- Ti₅Zn (Cmmm): DFT-r2SCAN states at the Fermi level 0.62 per eV per atom
- Fe₁₃Zn₃ (Amm2): DFT-r2SCAN states at the Fermi level 0.61 per eV per atom
- In₆TeO₁₂ (R3̄), Oᵢ center, at the chemical potential limit most favorable to the defect: r²SCAN with HSE06 band edges formation energy with Fermi level at valence band top (charge +1) 1.94 eV, formation energy with Fermi level at valence band top (charge 0) 3.16 eV, formation energy with Fermi level at valence band top (charge -1) 6.06 eV, formation energy with Fermi level at valence band top (charge -2) 8.47 eV
- BaCa₂Ag₂ (I4/mmm): DFT-r2SCAN quadrupole coupling size (Ca) 0.072 MHz, highest NQR line (Ca) 0.015 MHz, field gradient Vzz (Ag) -6.65 ×10²¹ V/m², field gradient's asymmetry (Ag) 0.00
- (1 0 0)-oriented Au₂Zn₂In surface (P4/mbm), 3.9 Å thick layer: DFT-HSE06 density of states within about 0.2 eV of the Fermi level 0.286 states/eV per atom
- Pb₂HfZrO₆ (P4/mmm): MACE-MPA-0 (machine-learned potential) formation energy -2.6 eV/atom
- Ca4AgInN2 (Amm2): DFT-r2SCAN elastic constant (C11) 108 GPa, elastic constant (C12) 24.9 GPa, elastic constant (C13) 32.5 GPa, elastic constant (C22) 108 GPa, elastic constant (C23) 26.0 GPa, elastic constant (C33) 67.3 GPa
- nitinol (I4₁/amd): DFT-r2SCAN density 6.40 g/cm³, energy above competing phases 104 meV/atom, cohesive energy 4.96 eV/atom, states at Fermi level 0.89 per eV per atom [expt.: TiNi (high-temperature phase, Pm-3m): density = 6.45 g/cm³ (Nitinol, near-equiatomic)]
- Y₂ScAg (P4/mmm): DFT-r2SCAN lattice constant a 3.542 Å, lattice constant c 8.485 Å, density 5.158 g/cm³, mean distance to the nearest neighbour 3.214 Å, shortest distance between two atoms 3.141 Å
- Ba₃SrO₄ (Cmmm), Oᵢ center: r²SCAN with HSE06 band edges (remark: further charges may be stable) zero phonon line (electron capture at charge -1) 1.80 eV
- Ra₂Ca₂P₂O (I4/mmm): r²SCAN+rVV10 calculated band gap 0.8 eV
- C₇H₅NSSe (P2₁/c): r²SCAN+rVV10 mean Bader charge (C) 0.05 e, mean Bader charge (H) 0.16 e, mean Bader charge (N) -1.34 e, mean Bader charge (Se) -0.12 e, mean Bader charge (S) 0.30 e